DFT results

We ran DFT-r2SCAN on Ba6Sn2C (Fm-3m) and found that its unit cell volume (36 atoms) is 1390 Å³ and its volume per atom is 38.61 Å³.
We ran MACE-MPA-0 (machine-learned potential) on MgCo2O3 (P3m1) and found that its unit cell volume (Z = 2) is 148.0 Å³ and its volume per atom is 12.34 Å³.
When molybdenum monocarbide (P63/mmc) is calculated with PET-OMat-S (machine-learned potential), the unit cell volume (4 atoms) is 41.98 Å³ and the volume per atom is 10.50 Å³.
When Zn2Mg3Se2Te3 (R3m) is calculated with DFT-PBEsol, the unit-cell volume (hexagonal axes) is 852.2 Å³ and the number of formula units Z is 3.
We ran DFT-PBEsol on Ni2Nb (Cmcm) and found that its cell volume (12 atoms) is 153.5 Å³.
We ran DFT-r2SCAN on SnSi3 (P-4m2) and found that its volume of the conventional unit cell (4 atoms) is 93.71 Å³ and its volume per atom is 23.43 Å³.
When BiTeBr (P3m1) is calculated with HSE06+D3, the volume of the unit cell is 98.73 Å³ and the number of formula units Z is 1.
When Ga3AlZn4Ag4Te12 (P1) is calculated with DFT-PBEsol, the unit cell volume is 701.4 Å³ and the number of atoms in the cell is 24.